SrAs2O6 (space group P-31m) was studied in r2SCAN, where its shear modulus G equals 65.7 GPa, its Young's modulus (Y) equals 168 GPa, its Poisson's coefficient ν equals 0.28, its calculated density equals 4.93 g/cm^3, its bulk modulus equals 117 GPa and its Ranganathan–Ostoja-Starzewski anisotropy index equals 1.4. mitrofanovite Pt3Te4 was studied in r²SCAN+D4, where its calculated density equals 10.92 g/cm^3, its energy above the lowest-energy combination of other phases equals -6 meV/atom and its total density of states (TDOS) at EF equals 0.29 per eV per atom. Y4Mg3Fe (space group P4/mmm) was studied in r2SCAN, where its formation energy relative to the convex hull equals 70 meV/atom, its cohesive energy per atom equals 3.30 eV atom⁻¹ and its calculated density equals 3.85 g/cm^3. Within r2SCAN, LiSr2NH2 (space group Pnma) is found to have a band gap pressure coefficient of 16.7 meV/GPa, a calculated volume deformation potential of the band gap aV of -0.52 eV, a calculated slope of the minimum direct gap vs. ln(V/V0) of -1.50 eV and a bulk modulus of 31.4 GPa. Ag2In5 (space group C2/m) (constrained to the Cu2In5 lattice) was studied in PBEsol, where its average nearest-neighbor distance ⟨dNN⟩ equals 2.890 angstrom and its mean distance between the silver site and the 6 closest atoms equals 2.835 angstrom. RbK2HoV2O8 (space group P-3m1) was studied in r2SCAN (remark: 4f levels left out), where its formation energy relative to the convex hull equals 0.0 meV/atom and its calculated density equals 4.01 g/cm^3. Tm4Rh7Ge6 (space group Im-3m) was studied in r2SCAN, where its plasma frequency ωp equals 2.82 eV, its rms Fermi velocity ⟨v_F²⟩^(1/2) equals 3.27 ×10⁵ m/s and its λ × ρ0 equals 22.1 ×10⁻¹⁶ Ω m². Ta3In (space group P4/mmm) (ε_biax = +1.2% in the (100) plane) was studied in rev-vdW-DF2 (remark: without LO-TO splitting), where its highest phonon wavenumber at q = 0 (without LO–TO splitting) equals 176 1/cm. The (001) surface of MgHf2O5 (space group Cmcm) (ending in half a plane of MgO over O, from the bulk band edges) was studied in r2SCAN, where its surface electron affinity (EA) equals 0.89 eV. Pb3Cu8ZnO8 (space group P2) was studied in r²SCAN+U, where its calculated density equals 7.54 g/cm^3 and its energy above the lowest-energy combination of other phases equals 43 meV/atom. Within r2SCAN, MgPdZn6 (space group C2/m) is found to have a size of the Pd NMR quadrupolar coupling CQ of 57.5 MHz and a max. NQR freq. (Pd) of 17.0 MHz. Within HSE06, CoMoTeO6 (space group P21212) is found to have a calculated electronic band gap of 3.48 eV. Within r²SCAN, Reuss's bound at 300 K, Lu4Zr3O12 (space group P-1) is found to have a r2SCAN Reuss-averaged bulk modulus at room temperature of 169.7 GPa. Co3Si (space group Pm-3m) (+0.75% biaxial strain in the (111) plane) was studied in MGGAC, where its density of electronic states g(E) within roughly 0.2 eV on either side of the Fermi level equals 1.291 states/eV per atom, its average electron speed at the Fermi level equals 2.472 10⁵ m/s, its electron spin polarization in an energy window around EF equals -67.39 % and its largest local magnetic moment (spin contribution) equals 1.656 Bohr magnetons. Within MACE-MPA-0 (machine-learned potential), Co5Al2In (space group I4/mmm) is found to have a Debye temperature from elastic constants of 468.6 K. Within HSE12, Si replacing Ge (Si(Ge)) in FrAlGe (space group P4/nmm) (1-in-8 replacement) (remark: doubtful) is found to have a density of electronic states g(E) within roughly 0.4 eV on either side of the Fermi level of 0.084 states/eV per atom. Within r²SCAN+rVV10 with HSE06 band edges, a cubic RbI(110)/orthorhombic Ge2ON2(110) heterostructure is found to have a valence-band edge of RbI above that of Ge2ON2 of 0.868 eV and a conduction-band edge of RbI above that of Ge2ON2 of 1.01 eV. Within r²SCAN+rVV10, Rb2ZnNp2S6 (space group C2/m) is found to have a hole mass along the b-axis of 14 m0 and an effective mass of holes in the a direction of 24 m0. Within r²SCAN+rVV10, Sr2ZnSbP (space group Cmc21) is found to have a zz component of the Zn electric-field-gradient tensor in its principal axis system of 12.2 ×10²¹ V/m², an electric field gradient asymmetry η at the zinc nucleus of 0.29, a size of the Zn NMR quadrupolar coupling CQ of 36.1 MHz, a max. NQR freq. (Zn) of 10.7 MHz, a zz component of the Sb electric-field-gradient tensor in its principal axis system of -8.85 ×10²¹ V/m² and an electric field gradient asymmetry η at the antimony nucleus of 0.68. KMgFe(PO4)2 (space group P21/c) was studied in r²SCAN+U, where its electron density-of-states effective mass equals 33 m0, its CB effective density of states at room temperature equals 4.7e+21 cm^-3, its spacing of the two lowest conduction bands in the spin channel of the CBM equals 0.00 eV, its hole mass equals 15 m0, its mh* (DOS) equals 14 m0 and its VB effective density of states at room temperature equals 1.4e+21 cm^-3. Within r²SCAN+U, Ca4Mn2Al2O11 (space group Fmmm) is found to have an electron density-of-states effective mass of 1.6 m0, a CB effective density of states at room temperature of 5.2e+19 cm^-3, a spacing of the two lowest conduction bands in the spin channel of the CBM of 0.00 eV, a hole mass of 1.5 m0, a mh* (DOS) of 2.0 m0 and a VB effective density of states at room temperature of 7e+19 cm^-3. CdTh(PO4)2 (space group P-1) was studied in r2SCAN, where its mean Bader effective charge QB of Cd equals 1.48 e, its mean Bader effective charge QB of Th equals 2.94 e, its mean Bader effective charge QB of P equals 3.87 e and its mean Bader effective charge QB of O equals -1.52 e. CsNaCeS3 (space group P21/m) was studied in r²SCAN+rVV10, where its calculated electronic band gap equals 1.34 eV. Sr3Ga4Al7 (space group C2/m) was studied in r2SCAN, where its ΔHf equals -0.31 eV atom⁻¹.